When AsCa₂ (I4/mmm, tetragonal) is calculated with r2SCAN+rVV10, the R at λ = 450 nm is 34 %, the R at λ = 550 nm is 27 %, the R at λ = 633 nm is 28 % and the R at λ = 650 nm is 29 %. We ran DFT-r2SCAN on Ga₃Pt₄SbSr₂ (P4̄m2, tetragonal) and found that its R at λ = 450 nm is 53 %, its R at λ = 550 nm is 65 %, its R at λ = 633 nm is 67 % and its R at λ = 650 nm is 67 %. When Al₄Zr₅ (P6₃/mcm, hexagonal) is calculated with DFT-r2SCAN, the R at λ = 450 nm is 46 %, the R at λ = 550 nm is 51 %, the R at λ = 633 nm is 54 % and the R at λ = 650 nm is 55 %. We ran DFT-r2SCAN on Al₆Ir₅Pd (Cmmm, orthorhombic) and found that its R at λ = 450 nm is 38 %, its R at λ = 550 nm is 43 %, its R at λ = 633 nm is 49 % and its R at λ = 650 nm is 50 %. When Ge₃La₂Pd (Pmm2, orthorhombic) is calculated with DFT-r2SCAN, the R at λ = 450 nm is 47 %, the R at λ = 550 nm is 50 %, the R at λ = 633 nm is 50 % and the R at λ = 650 nm is 50 %. We ran DFT-r2SCAN on Co₅Fe (Cmmm, orthorhombic) and found that its R at λ = 450 nm is 53 %, its R at λ = 550 nm is 51 %, its R at λ = 633 nm is 48 % and its R at λ = 650 nm is 49 %. We ran DFT-r2SCAN on Ag₂AuS₄Si (I4̄2m, tetragonal) and found that its R at λ = 450 nm is 22 %, its R at λ = 550 nm is 15 %, its R at λ = 633 nm is 14 % and its R at λ = 650 nm is 15 %. We ran DFT-r2SCAN on ReSc₃Te₂Y₃ (P6̄2m, hexagonal) and found that its R at λ = 450 nm is 42 %, its R at λ = 550 nm is 49 %, its R at λ = 633 nm is 52 % and its R at λ = 650 nm is 53 %. When BaRuSi (Cmcm) is calculated with r2SCAN+rVV10, the R at λ = 450 nm is 38 %, the R at λ = 550 nm is 34 %, the R at λ = 633 nm is 31 % and the R at λ = 650 nm is 31 %. We ran DFT-r2SCAN on SrLa2Au3 (P4/mmm) and found that its R at λ = 450 nm is 34 %, its R at λ = 550 nm is 64 %, its R at λ = 633 nm is 60 % and its R at λ = 650 nm is 59 %. We ran DFT-r2SCAN on AgCa₄Pt₃ (Pmm2, orthorhombic) and found that its R at λ = 450 nm is 49 %, its R at λ = 550 nm is 46 %, its R at λ = 633 nm is 54 % and its R at λ = 650 nm is 54 %. We ran DFT-r2SCAN on AuGa₂Mg (Cmcm, orthorhombic) and found that its R at λ = 450 nm is 67 %, its R at λ = 550 nm is 62 %, its R at λ = 633 nm is 61 % and its R at λ = 650 nm is 62 %. We ran DFT-r2SCAN on GaNiYb (Pnma, orthorhombic) and found that its R at λ = 450 nm is 56 %, its R at λ = 550 nm is 56 %, its R at λ = 633 nm is 57 % and its R at λ = 650 nm is 57 %. We ran DFT-r2SCAN on GaInOSc₄ (Cmcm, orthorhombic) and found that its R at λ = 450 nm is 43 %, its R at λ = 550 nm is 46 %, its R at λ = 633 nm is 51 % and its R at λ = 650 nm is 51 %. We ran DFT-r2SCAN on Mg5Pd6Sb (Cmmm) and found that its R at λ = 450 nm is 44 %, its R at λ = 550 nm is 51 %, its R at λ = 633 nm is 64 % and its R at λ = 650 nm is 67 %. When Ge₂Nb₅Sn (I4/mcm, tetragonal) is calculated with DFT-r2SCAN, the R at λ = 450 nm is 47 %, the R at λ = 550 nm is 49 %, the R at λ = 633 nm is 53 % and the R at λ = 650 nm is 53 %. When AgLa₄OSn (Cmcm, orthorhombic) is calculated with DFT-r2SCAN, the R at λ = 450 nm is 41 %, the R at λ = 550 nm is 44 %, the R at λ = 633 nm is 49 % and the R at λ = 650 nm is 50 %. We ran DFT-r2SCAN on Al₃Cu₂Mg₂ (C2/m, monoclinic) and found that its R at λ = 450 nm is 68 %, its R at λ = 550 nm is 64 %, its R at λ = 633 nm is 66 % and its R at λ = 650 nm is 66 %. When CuGe₂LaPt (I4̄m2, tetragonal) is calculated with DFT-r2SCAN, the R at λ = 450 nm is 41 %, the R at λ = 550 nm is 45 %, the R at λ = 633 nm is 45 % and the R at λ = 650 nm is 46 %. We ran DFT-r2SCAN on GeNi₃Y₂ (P6₃/mmc, hexagonal) and found that its R at λ = 450 nm is 53 %, its R at λ = 550 nm is 53 %, its R at λ = 633 nm is 55 % and its R at λ = 650 nm is 55 %. We ran DFT-r2SCAN on PdTa₂ (P4/nmm, tetragonal) and found that its R at λ = 450 nm is 55 %, its R at λ = 550 nm is 56 %, its R at λ = 633 nm is 56 % and its R at λ = 650 nm is 56 %. When AuCu₆Ni (P4/mmm, tetragonal) is calculated with DFT-r2SCAN, the R at λ = 450 nm is 59 %, the R at λ = 550 nm is 67 %, the R at λ = 633 nm is 69 % and the R at λ = 650 nm is 70 %. We ran DFT-r2SCAN on Ni2VGa (P4/mmm) and found that its R at λ = 450 nm is 52 %, its R at λ = 550 nm is 54 %, its R at λ = 633 nm is 53 % and its R at λ = 650 nm is 53 %. When AgMg₅ (Cm, monoclinic) is calculated with DFT-r2SCAN, the R at λ = 450 nm is 89 %, the R at λ = 550 nm is 88 %, the R at λ = 633 nm is 87 % and the R at λ = 650 nm is 87 %. When CaOsSi (P4/nmm) is calculated with DFT-r2SCAN, the R at λ = 450 nm is 34 %, the R at λ = 550 nm is 34 %, the R at λ = 633 nm is 42 % and the R at λ = 650 nm is 46 %. We ran DFT-r2SCAN on Heusler YCu2In (Fm-3m) and found that its R at λ = 450 nm is 43 %, its R at λ = 550 nm is 54 %, its R at λ = 633 nm is 48 % and its R at λ = 650 nm is 47 %. When InNb₅ (P4/mmm, tetragonal) is calculated with DFT-r2SCAN, the R at λ = 450 nm is 57 %, the R at λ = 550 nm is 58 %, the R at λ = 633 nm is 61 % and the R at λ = 650 nm is 62 %. When Ca₂Cu (Pnma, orthorhombic) is calculated with DFT-r2SCAN, the R at λ = 450 nm is 53 %, the R at λ = 550 nm is 72 %, the R at λ = 633 nm is 74 % and the R at λ = 650 nm is 74 %. We ran DFT-r2SCAN on AuInPd₂Sc₄ (R3̄m, rhombohedral) and found that its R at λ = 450 nm is 32 %, its R at λ = 550 nm is 37 %, its R at λ = 633 nm is 41 % and its R at λ = 650 nm is 41 %. We ran DFT-r2SCAN on Ba₂Ga₂Ge₂P (C2/m, monoclinic) and found that its R at λ = 450 nm is 46 %, its R at λ = 550 nm is 48 %, its R at λ = 633 nm is 50 % and its R at λ = 650 nm is 50 %. We ran r2SCAN+rVV10 on FrHgAs (P63/mmc) and found that its R at λ = 450 nm is 39 %, its R at λ = 550 nm is 32 %, its R at λ = 633 nm is 30 % and its R at λ = 650 nm is 30 %. When Pd8AuAl2 (C2/m) is calculated with DFT-r2SCAN, the R at λ = 450 nm is 55 %, the R at λ = 550 nm is 60 %, the R at λ = 633 nm is 64 % and the R at λ = 650 nm is 64 %.